According to r2SCAN, GaNbO4 [F-43m] (+1.5% uniaxial strain along [110], other dimensions held) (remark: without LO-TO splitting) has a highest phonon wavenumber at q = 0 (without LO–TO splitting) of 1009 cm⁻¹.

At the r²SCANh level, MgSnVO3F3 [P21, monoclinic] shows a computed smallest direct gap of 2.35 eV, a theoretical density of 4.90 g/cc and an E_hull (compound itself excluded from the hull) of 14 meV per atom.